Simulation summary

With r2SCAN, we obtain for Li₂MnPuSe₄ (space group P2/m, #10) a hull distance of 21 meV atom⁻¹, an atomisation energy per atom of 3.84 eV/atom, a density of states at the Fermi level of 0.37 per eV per atom, a γ_bare of 6.96 mJ/(mol K²), a mass density of 5.99 g cm⁻³ and a spin-orbit-corrected formation energy per atom of -1.375 eV/atom.